DFT results

Q: What does r2SCAN give for ordered Hf0.5Zr0.5Zn (No. 123)?
A: The reflectance (450 nm) is 56 %, the reflectance (550 nm) is 57 %, the reflectance (633 nm) is 55 % and the reflectance (650 nm) is 54 %.

Task: estimate the r2SCAN+rVV10 result for Pm-3m LuMg(100) on Pnma Sr3GeO(010), fit 3.
Answer: shortest distance across 2.13 Å and interface dipole 1.24 eV